Computed values

r2SCAN gives tetragonal Ge2YZn [#139] an average Bader volume of Y of 15.5 Å^3, an average Bader volume of Zn of 15.1 Å^3 and an average Bader volume of Ge of 23.6 Å^3.

r2SCAN gives N substituting for Sb at the InAs/GaSb(001) heterointerface (1.33×10¹⁴ per cm²) an energy of segregation to the interface from within GaSb of -0.32 eV and a shift of the VBO and CBO (InAs − GaSb) of 0.11 eV.

r2SCAN gives Mg2PdAg [P4/mmm] a DOS at E_F of 0.32 per eV per atom.

r2SCAN predicts that monoclinic InMg5Sc4 [#12] has an In-site V_zz of 9.47 ×10²¹ V/m², an EFG asymmetry (In) of 0.27, a magnitude of the In quadrupole coupling constant of 177 MHz and a highest zero-field quadrupole resonance frequency of the In nuclei of 29.3 MHz.

HSE06 gives tetragonal V4W3(101) [#139] (9.1 Å film) an electron work function of 4.0 eV.

r2SCAN+rVV10 gives Ag3NbSe2S2 [Cmm2] (at 300 K) a heat-carrier mean free path (median) of 63 nm, a median velocity of the phonons responsible for heat conduction of 1.5 km s⁻¹ and a median phonon scattering time for heat-carrying modes of 31 ps.

r2SCAN gives monoclinic GeMg3O8Zn3 [#12] a crystal density of 5.181 g cm⁻³, a mean nearest-neighbor separation of 2.012 Å, an a-axis lattice constant of 8.436 Å, a b lattice parameter of 8.451 Å, a cell parameter along the c axis of 5.965 Å and an angle between the a and c axes of the conventional cell of 134.9 °.

r2SCAN+rVV10 gives orthorhombic AlBi2K2Na [#72] a K-site V_zz of -1.02 ×10²¹ V/m², an EFG asymmetry (K) of 0.03, a magnitude of the K quadrupole coupling constant of 1.49 MHz, a highest zero-field quadrupole resonance frequency of the K nuclei of 0.746 MHz, a Na-site V_zz of 0.65 ×10²¹ V/m² and an EFG asymmetry (Na) of 0.16.

HSE06 gives tetragonal CrO6ScTa [#102] a calculated bandgap of 1.7 eV.

r2SCAN+rVV10 gives orthorhombic Br2Cl2Cs2Pd [#65] a ΔE_hull of 15 meV atom⁻¹, an E_coh of 3.18 eV/atom and a crystal density of 3.78 g cm⁻³.

r2SCAN with HSE06's shift gives AlInZnOx glass (Al:In:Zn = 37:36:27) (remark: a learned potential made the glass) a refractive index at a wavelength of 633 nm of 1.909.

PET-OMat-S (machine-learned potential) predicts that Sn4PbGeS2Te4 [Cm] (remark: doubtful: this method may have relaxed the cell to another structure than the given one) has a Sn2GeSTe2–Sn2PbSTe2 mixing energy (P3m1 endmembers as reference) of -0.962 meV atom⁻¹.

r2SCAN predicts that orthorhombic BaF4Ni [#36] has a crystal density of 5.21 g cm⁻³, a formation energy with respect to competing phases of 2 meV atom⁻¹ and an E_coh of 4.94 eV/atom.

r2SCAN+U gives monoclinic Ba3CoO9Tc2 [#12] a largest magnetic moment from the spin density integrated over an atomic sphere of 2.64 μB.

rVV10 predicts that rhombohedral S2V [#166] (+1.6% biaxial strain in the (0001) plane) has a lowest zone-center optical phonon frequency (negative if imaginary) of 151.8 1/cm.

r2SCAN gives a dilute Cr solute in tetragonal O3RuSr [#140] (remark: it replaces Ru) an enthalpy of solution at saturation of 0.18 eV, a solute relaxation volume of -3.9 Å³ per solute atom and a solute magnetic moment of -2.2 μB.

r2SCAN shifted to the HSE06 gap gives orthorhombic O6P2Pt [#53] a long-wavelength limit of the optical refractive index n_∞ of 1.72, an electronic dielectric constant of 2.95, a RI at 589 nm of 1.74, a zero-frequency electronic birefringence Δn(0) of 0.066, a birefringence at a wavelength of 589 nm of 0.071 and an Abbe's number of 54.

r2SCAN+rVV10 predicts that rhombohedral Br12Pm7Rh [#148] has a Pm–Rh nearest-neighbor distance of 2.74 Å and a Pm–Br nearest-neighbor distance of 2.93 Å.

r2SCAN predicts that rhombohedral CuFeZn2 [#166] has a DOS at E_F of 0.39 per eV per atom.

r2SCAN and r2SCAN+rVV10 gives tetragonal C24H20BRb [#121] (remark: signs depend on the cell's orientation) a r41 (ionic) of -0.15 pm/V and a r63 (ionic) of -0.04 pm/V.

r2SCAN gives orthorhombic CaF6Hf [#67] (remark: has imaginary modes; without LO-TO splitting) a highest phonon wavenumber at q = 0 (without LO–TO splitting) of 604 1/cm.

r2SCAN+rVV10 predicts that monoclinic C10H16ClNO4 [#11] has a ΔE_hull of 406 meV atom⁻¹, an E_coh of 4.29 eV/atom and a crystal density of 1.48 g cm⁻³.

rMS-RPBEl gives a neutral F vacancy defect (v(F)) in trigonal CoF2O6S2 [#147] (33-atom cell, from the pure elements) (remark: doubtful: it includes the strain energy of another functional's geometry) a defect formation energy of 3.3 eV.

r2SCAN predicts that tetragonal FeMg2O4 [#141] (remark: doubtful: it relaxed to a cell whose proportions differ from the given one's by over 8%) has an electronic density of states near the Fermi level (within about 0.4 eV) of 0.199 states/eV per atom, a near-E_F spin polarization of 99.94 % and a largest atomic spin magnetic moment of 3.209 μB.

r2SCAN with spin–orbit coupling gives Ge5SeS4 [C2/m] (remark: The undoped crystal's own electrons and holes change the coefficient by 10 μV/K or more up to 10¹⁸ per cm³ at 300 K, up to 10¹⁹ at 600 K and up to 10¹⁹ at 900 K, and the second set's often at heavier doping and lower temperature too. Those values hang on the gap, and on giving electrons and holes the same relaxation time. r2SCAN usually makes a gap too narrow. HSE06 gives these bands a gap of 0.14 eV) a thermopower of the undoped material at 300 K assuming DOS-proportional scattering of 115 μV/K, a thermopower of the undoped material at 600 K assuming DOS-proportional scattering of 87 μV/K and a thermopower of the undoped material at 900 K assuming DOS-proportional scattering of 72 μV/K.

r2SCAN-L predicts that Ir5Ni3 [I-4m2] has an electronic density of states near the Fermi level (within about 0.2 eV) of 1.639 states/eV per atom.

r2SCAN+rVV10 gives monoclinic AuRhTe4 [#10] a C11 of 59.9 GPa, a C12 of 34.4 GPa, a C13 of 10.3 GPa, a C22 of 143 GPa, a C23 of 28.2 GPa and a C33 of 65.6 GPa.

r2SCAN gives orthorhombic Co5La [#74] a crystal density of 8.19 g cm⁻³. Experiment gives Co5La (CaCu5 type, P6/mmm) a density of 7.983 g/cm³ (X-ray density).

r2SCAN gives orthorhombic BC4NaO8(100) [#63] (top layer O, then O and C) a calculated forbidden gap width at the crystal surface of 3.88 eV.

r2SCAN gives ThSi2-type BaGe2(112) an electron work function of 3.2 eV.

r2SCAN gives orthorhombic Ag3Ca2 [#64] a C11 of 61.5 GPa, a C12 of 37.3 GPa, a C13 of 46.5 GPa, a C22 of 62.2 GPa, a C23 of 40.9 GPa and a C33 of 72.9 GPa.

r2SCAN+rVV10 gives trigonal Br6LiNaNb [#163] an average Bader volume of Na of 9.6 Å^3, an average Bader volume of Li of 3.8 Å^3, an average Bader volume of Nb of 13.3 Å^3 and an average Bader volume of Br of 36.8 Å^3.